First-principles data

Within GGA-PBEsol, Zn substituting for Li in LiCaP in P31m (1 in 9) is found to have a substitution energy of 1.65 eV.